DFT results

formula  symmetry  theory  result
rhombohedral SnIrF6  R-3, rhombohedral  r2SCAN meta-GGA  unit cell volume (hexagonal axes, 24 atoms) 337.3 Å³; volume per atom 14.05 Å³
tetragonal CoRuCu4  P4/mmm, tetragonal  DFT (PBEsol)  unit cell volume (6 atoms) 82.27 Å³
Nb2CP MAX phase  -  DFT (PBEsol)  unit cell volume (8 atoms) 106.7 Å³
monoclinic Si4N4SO  Cm, monoclinic  HSE06 hybrid DFT  unit cell volume (20 atoms) 248.9 Å³; volume per atom 12.45 Å³
cubic Zn3MgO  Pm-3m, cubic  OFR2  unit cell volume (Z = 1) 75.64 Å³; volume per atom 15.13 Å³
monoclinic BaCa3Zn4Ge4  C2/m, monoclinic  vdW-DF2  unit cell volume (24 atoms) 615.5 Å³; volume per atom 25.65 Å³
hexagonal Ti3Sn  -  CHGNet 0.3.0 (machine-learned potential)  unit cell volume (8 atoms) 144.1 Å³
monoclinic Mg2RhGe2  C2/m, monoclinic  r2SCAN meta-GGA  unit cell volume (Z = 4) 355.2 Å³
monoclinic Gd3O4  C2/m, monoclinic  r2SCAN meta-GGA  unit cell volume 2177 Å³; number of atoms in the cell 140
tetragonal AgCuAuI4  I-4, tetragonal  r2SCAN meta-GGA  unit cell volume 469.7 Å³; number of atoms in the cell 14
CrVO4-type InPO4  Cmcm  r2SCAN+rVV10  unit cell volume 287.3 Å³; number of atoms in the cell 24
monoclinic La4PdTe3  P2/c, monoclinic  r2SCAN+rVV10  unit cell volume 521.3 Å³; number of atoms in the cell 16
hexagonal CoTe  P63/mmc, hexagonal  r2SCAN meta-GGA  unit cell volume 68.80 Å³; number of atoms in the cell 4; volume per atom 17.20 Å³
Zr3Hf3N8  R-3m  BLYP  unit cell volume (hexagonal axes) 584.6 Å³; number of atoms in the cell 42; volume per atom 13.92 Å³
rhombohedral LiSr3TaO6  R-3c, rhombohedral  r2SCAN meta-GGA  unit cell volume (hexagonal axes) 931.3 Å³; number of formula units Z 6; volume per atom 14.11 Å³
cubic LiZrIrSn  F-43m, cubic  vdW-DF-cx  unit cell volume (Z = 4) 268.6 Å³
orthorhombic CuFeRh2O5  Cmcm, orthorhombic  r2SCAN+U  unit cell volume 369.7 Å³; number of formula units Z 4
tetragonal WTi3  P4/mmm, tetragonal  PW91  unit cell volume (4 atoms) 67.07 Å³; volume per atom 16.77 Å³
monoclinic Er2FeSi2  C2/m, monoclinic  r2SCAN meta-GGA  unit cell volume 373.8 Å³; number of formula units Z 4
orthorhombic SrOsH8  Ccce, orthorhombic  r2SCAN+rVV10  unit cell volume (Z = 4) 366.4 Å³; volume per atom 9.160 Å³
triclinic ZnCdAlGa3O8  P-1, triclinic  DFT (PBEsol)  unit cell volume (14 atoms) 148.9 Å³
rhombohedral CaCN2  R-3m, rhombohedral  r2SCAN meta-GGA  unit cell volume (hexagonal axes) 174.8 Å³; number of atoms in the cell 12; volume per atom 14.56 Å³
LuY2N3  Imm2  DFT (PBEsol)  unit cell volume (12 atoms) 207.8 Å³; volume per atom 17.32 Å³
orthorhombic IrSi2  Cmce, orthorhombic  rVV10  unit cell volume 370.0 Å³; number of formula units Z 8; volume per atom 15.42 Å³